Computed values

According to r²SCAN+U, Ruddlesden-Popper Ca₂LaMn₂O₇ [I4/mmm, tetragonal] has a heat of formation of -2.9 eV per atom.